DFT results

orthorhombic SrFe2O4 in Pca21, orthorhombic by r²SCAN -> magnetic moment 0.00 μB/formula unit
MnCd3Se4 in P-42m by DD-RSH-CAM -> magnetic moment 0.00 μB/formula unit
trigonal Hf3V2 in P3m1, trigonal by DFT-LDA (remark: another spin order may be lower) -> magnetic moment 0.55 μB/formula unit
trigonal SrCoAsO6 in P312, trigonal by GGA-PBEsol (remark: other calculations of this phase find no net moment) -> magnetic moment 2.00 μB/formula unit
cubic Co4HfV3 in Im-3m, cubic by TPSS (remark: another spin order may be lower) -> magnetic moment 7.0 μB/formula unit
tetragonal SrLuMn4P4 in P4/mmm, tetragonal by r²SCAN -> magnetic moment 0.00 μB/formula unit
orthorhombic Mn3B4 in Immm, orthorhombic by AM05 -> magnetic moment 1.92 μB/formula unit
trigonal Ni2SbPS6 in P31m, trigonal by rev-vdW-DF2 (remark: another spin order may be lower) -> magnetic moment 1.84 μB/formula unit
tetragonal Pd2Ni in I4/mmm, tetragonal by HSE -> magnetic moment 1.79 μB/formula unit
hexagonal Sc3Ti3FeBiSb in P-62m, hexagonal by r²SCAN (remark: another spin order may be lower) -> magnetic moment 3.02 μB/formula unit
trigonal Sc3NbFe6Al2 in P3m1, trigonal by r²SCAN -> magnetic moment 0.13 μB/formula unit
rhombohedral NaFeO3 in R-3, rhombohedral by r²SCAN -> magnetic moment 0.00 μB/formula unit
thiospinel zinc thiochromite by r²SCAN+rVV10 -> magnetic moment 6.00 μB/formula unit
tetragonal BaMnCoAs2 in I-4m2, tetragonal by DFT-LDA -> magnetic moment 0.00 μB/formula unit
monoclinic PdVBr4 in P2/m, monoclinic by r²SCAN (remark: the magnetic order is undecided) -> magnetic moment 1.00 μB/formula unit
tetragonal ZnV2O4 in I41/amd, tetragonal by GGA-PBEsol -> magnetic moment 0.00 μB/formula unit